First-principles data

compound & space group & system & method & remark & result & observed \\
\hline
Sr3Zn2In2Ge4 & P-3m1, trigonal & - & DFT (r2SCAN) & - & absolute value of the nuclear quadrupole coupling constant of indium 125 MHz; maximum indium nuclear quadrupole resonance (NQR) frequency 20.9 MHz & - \\
CePdSi & P63/mmc, hexagonal & - & DFT (r2SCAN) & - & net spin moment 0.00 μB per atom & - \\
Co3CuNi4 & Cm, monoclinic & - & hybrid DFT (HSE06) & doubtful: it includes the strain energy of another functional's geometry & ΔEf -0.05 eV per atom & - \\
CuGaO2 & Pm, monoclinic & - & DFT (r2SCAN) & doubtful: the average over energy may be far from the value at the Fermi level itself, and can even change the other way & density of states N(E) averaged over approximately EF ± 0.4 eV 0.243 states/eV per atom & - \\
α-Al2O3 & - & - & the RPA on formation and cohesion (on r2SCAN's orbitals) & - & energy of formation from the elements within the RPA -3.41 eV per atom; E_coh (RPA) 6.17 eV per atom & formation enthalpy -3.4735 eV/atom (corundum, single crystal, 298.15 K, combustion calorimetry), cohesive energy 6.38 eV per atom (rhombohedral, atomization enthalpy at 298 K, thermochemical cycle) \\
LiAlGe & F-43m, cubic & germanium self-interstitial, at the allowed chemical potentials that minimize its formation energy & r2SCAN with HSE06 band edges & further charges may be stable & defect formation enthalpy with the Fermi energy at midgap 3.02 eV & - \\
chalcopyrite CdSiAs2 & - & - & DFT (r2SCAN) & - & average linear thermal expansion coefficient at 1000 K 6.7 10⁻⁶/K; average linear thermal expansion coefficient at 1300 K 6.8 10⁻⁶/K & - \\
ZrTaW2C4 & C2/m, monoclinic & 3 GPa & DFT (r2SCAN) & - & unit-cell parameter a 10.40 Å; lattice constant b 3.141 Å; cell length c 5.502 Å; theoretical density 12.89 g/cm3; average nearest-neighbor distance ⟨dNN⟩ 2.175 Å; shortest center-to-vertex distance in the Ta coordination polyhedron 2.196 Å & - \\
Cd4Zn3S6Se & R3m, rhombohedral & ε_biax = +1% in the (0001) plane & Stillinger-Weber (force field) & - & lowest optical-branch frequency at the BZ center (negative for an imaginary mode) 35.42 cm^-1 & - \\
CrNiRhPt & Pmmm, orthorhombic & - & r2SCAN with spin–orbit coupling & - & orbital moment per Rh atom (M ∥ c) 0.054 μ_B; orbital moment per Pt atom (M ∥ c) 0.084 μ_B & - \\
AgMnBr5 & P1, triclinic & - & r2SCAN+U+rVV10 & - & average electron effective mass 17.00 m₀ & - \\
Sc2NbZn & P4/mmm, tetragonal & - & DFT (r2SCAN) & - & width of the hyperbolic region 0.00 eV; average interband dielectric loss factor ε″ over the 800–2500 nm band 39 & - \\
Ca2Fe2O5 & Pbam, orthorhombic & - & r2SCAN+U & - & avg. Bader vol. (Ca) 11.6 Å^3; avg. Bader vol. (Fe) 8.5 Å^3; avg. Bader vol. (O) 13.4 Å^3 & - \\
low-temperature GeS2 & Fdd2, orthorhombic & - & r2SCAN and r2SCAN+rVV10 & - & highest linear electro-optical (Pockels) coefficient 4.27 pm/V; maximum electro-optic figure of merit n³r 43.1 pm/V; maximum electro-optic figure of merit n³r/ε (ε along the field) 6.78 pm/V & - \\
Mn2IrSi & I-4m2 & - & DFT (r2SCAN) & - & avg. Bader vol. (Mn) 10.3 Å^3; avg. Bader vol. (Ir) 19.4 Å^3; avg. Bader vol. (Si) 12.8 Å^3 & - \\
V3CoNi4 & I4/mmm, tetragonal & - & DFT (r2SCAN) & - & D(EF) 0.63 per eV per atom & - \\
a-B0.6Be0.4O1.3 on a 4H-SiC substrate & - & - & r2SCAN with hybrid band edges & a learned potential made the glass & valence band step from the insulator to the semiconductor 3.782 eV & - \\
Bi8Te3 & R-3m, rhombohedral & - & r2SCAN+rVV10 & - & elastic stiffness constant C11 77.3 GPa; elastic stiffness constant C12 23.2 GPa; elastic stiffness constant C13 24.9 GPa; elastic stiffness constant C33 36.9 GPa; elastic stiffness constant C44 24.7 GPa; elastic stiffness constant C14 -14.2 GPa & - \\
Sc2Mg2Au3 & R-3m, rhombohedral & - & DFT (r2SCAN) & - & avg. Bader vol. (Sc) 12.3 Å^3; avg. Bader vol. (Mg) 6.5 Å^3; avg. Bader vol. (Au) 35.2 Å^3 & - \\
Ba2ScPaS6 & P21/c, monoclinic & - & r2SCAN+rVV10 & - & energy above the hull (EAH) 0.0 meV atom⁻¹; cohesive energy (E_coh) 5.67 eV per atom; theoretical density 4.74 g/cm3; ΔEf with SOC -2.279 eV per atom & - \\
BaZrO3 & R-3c & interstitial Zr & r2SCAN with HSE06 band edges & - & (0/−) thermodynamic transition level above the valence band edge 4.25 eV; (−/2−) thermodynamic transition level above the valence band edge 4.61 eV & - \\
CaZn5O6 & P3m1, trigonal & - & DFT (r2SCAN) & - & calculated energy band gap 1.24 eV & - \\
Te48Se24Sb15Ge13 glass & - & - & r2SCAN+rVV10 & a learned potential made the glass & harmonic lattice specific heat CV at 100 K 0.182 J/(g K); harmonic lattice specific heat CV at 150 K 0.205 J/(g K); harmonic lattice specific heat CV at 200 K 0.215 J/(g K); harmonic lattice specific heat CV at 250 K 0.221 J/(g K); harmonic lattice specific heat CV at room temperature 0.224 J/(g K); harmonic lattice specific heat CV at 400 K 0.227 J/(g K) & - \\
BaIr & P63/mmc, hexagonal & recoil-free γ-ray resonance absorption by iridium-193 & r2SCAN+rVV10 & - & ⟨δ⟩ relative to Ir metal 2.31 mm/s & - \\
Mg2Ni3Zn & R-3m, rhombohedral & - & DFT (r2SCAN) & - & L* 82; a* value 2; colour coordinate b* 17; C* (CIELAB color) 17 & - \\
Ba4Zn4P2BiSbO2 & P1, triclinic & - & hybrid DFT (HSE06) & - & calculated energy band gap 0.93 eV & - \\
Bi2FePdO6 & P1, triclinic & - & r2SCAN+U+rVV10 & - & ΔEf -1.27 eV per atom & - \\
Ba4CuGaN4 (010) surface & Cmmm, orthorhombic & - & r2SCAN+rVV10 & - & surface energy σ 0.69 J m⁻² & - \\
MgAu2In & Fm-3m, cubic & - & DFT (r2SCAN) & - & Fermi-level density of states g(EF) in the presence of SOC 0.26 per eV per atom & - \\
ZrTa6W & Pm-3 & - & DFT (r2SCAN) & - & unit-cell parameter a 5.301 Å; theoretical density 15.17 g/cm3; average nearest-neighbor distance ⟨dNN⟩ 2.696 Å; average distance between Zr and its 12 nearest neighbours 2.973 Å & - \\
CaRuO3 & - & (001) thin film, slab thickness of about 8 Å & optPBE-vdW & doubtful & net spin moment 0.20 μB per atom & - \\
NbVRh2In & I4mm & - & DFT (r2SCAN) & - & E_mix (ref. V2Rh2In and Nb2Rh2In, both I4/mmm) 14.66 meV atom⁻¹ & - \\